## Y3Ru2Ga3 [Cmcm]
r2SCAN meta-GGA results
L*: 78
CIE a*: 2
CIELAB b*: 5
C* (CIELAB color): 6

## LaSc$_2$Pd$_3$ [P4/mmm]
r2SCAN meta-GGA results
L*: 76
CIE a*: 3
CIELAB b*: 11
C* (CIELAB color): 12